At the rev-vdW-DF2 level, the lithium gold iodide LiAuI$_{4}$ in P2$_{1}$/c shows a unit cell volume of 395.6 Å³, a number of formula units Z of 2 and a volume per atom of 32.97 Å³.
At the r²SCAN+rVV10 level, AlPSiS in P3m1 shows a volume of the conventional unit cell of 85.18 Å³ and a number of atoms in the cell of 4.
At the r2SCAN level, arsenopyrite-type rhodium diphosphide shows a cell volume V of 181.3 Å³, a number of atoms in the cell of 12 and a volume per atom of 15.11 Å³.
According to optB88-vdW, GeSc$_{2}$Te$_{4}$ in R3m has a cell volume V (hexagonal axes) of 639.3 Å³ and a number of formula units Z of 3.
According to r²SCAN+rVV10, C$_{10}$H$_{18}$O$_{3}$ in P$\bar{1}$ has a unit cell volume (62 atoms) of 474.9 Å³ and a volume per atom of 7.660 Å³.
At the PBEsol level, AlAgGeSe$_{2}$S$_{2}$ in C2 shows a unit-cell volume of 319.4 Å³ and a number of formula units Z of 2.
According to r2SCAN, W7Ag in C2/m has a conventional cell volume of 256.4 Å³ and a number of atoms in the cell of 16.
According to SevenNet-0+D3(BJ) (machine-learned potential), ScYAl2O6 in I-42m has a volume of the unit cell of 195.9 Å³, a number of atoms in the cell of 20 and a volume per atom of 9.796 Å³.
According to r²SCAN+D3(BJ), Mo$_{3}$TaS$_{4}$Te$_{4}$ in Pm has a unit cell volume (Z = 1) of 266.2 Å³.
At the r2SCAN level, Ga$_{2}$SiO$_{4}$ in Pna2$_{1}$ shows a conventional cell volume of 413.6 Å³ and a number of atoms in the cell of 28.
According to r²SCAN+U, the cesium rubidium molybdenum fluoride CsRbMo$_{2}$F$_{6}$ in F$\bar{4}$3m has a unit cell volume of 770.0 Å³ and a number of atoms in the cell of 40.
At the MACE-MPA-0 (machine-learned potential) level, CdGaAsS in R3m shows a cell volume (hexagonal axes) of 301.7 Å³, a number of atoms in the cell of 12 and a volume per atom of 25.15 Å³.
According to PET-OMAD-S (machine-learned potential), the barium indium tin hydride BaInSnH in P3m1 has a unit cell volume (Z = 1) of 102.4 Å³.
At the r²SCAN+SOC level, the zinc silicide Zn$_{3}$Si in P6$_{3}$/mmc shows a unit-cell volume (Z = 2) of 119.7 Å³ and a volume per atom of 14.96 Å³.
At the PET-OMat-S+D3(BJ) (machine-learned potential) level, In4TeSe2S in P3m1 shows a unit cell volume (16 atoms) of 476.5 Å³ and a volume per atom of 29.78 Å³.
At the r2SCAN level, Ni$_{2}$CdSm$_{4}$CaO$_{12}$ in P$\bar{1}$ shows a volume of the conventional unit cell of 243.2 Å³ and a number of atoms in the cell of 20.
According to PBE, rubidium (Rb) in I4$_{1}$/amd has a unit cell volume of 382.7 Å³, a number of atoms in the cell of 4 and a volume per atom of 95.67 Å³.
At the HSE06 level, the cesium sodium magnesium antimonide CsNaMg$_{2}$Sb$_{2}$ in P$\bar{3}$m1 shows a volume of the conventional unit cell of 195.1 Å³, a number of atoms in the cell of 6 and a volume per atom of 32.52 Å³.
At the r²SCAN+rVV10 level, the bismuth aluminum telluride BiAlTe$_{3}$ in R3m shows a cell volume (hexagonal axes) of 512.0 Å³ and a number of formula units Z of 3.
According to PBEsol, MnRuNiAl in F-43m has a unit-cell volume (Z = 4) of 198.6 Å³ and a volume per atom of 12.41 Å³.
According to r²SCAN+U, Ag6Mo2O9 in R-3m has a unit cell volume (hexagonal axes, 51 atoms) of 773.2 Å³.
According to rSCAN, RbNa2H3 in Immm has a cell volume V of 218.3 Å³ and a number of atoms in the cell of 12.
At the r2SCAN level, the magnesium cadmium zinc selenide MgCdZn$_{2}$Se$_{4}$ in Cm shows a cell volume of 401.2 Å³, a number of formula units Z of 2 and a volume per atom of 25.08 Å³.
At the PBE level, Be3ZnSSe3 in R3m shows a conventional cell volume (hexagonal axes) of 433.0 Å³ and a number of atoms in the cell of 24.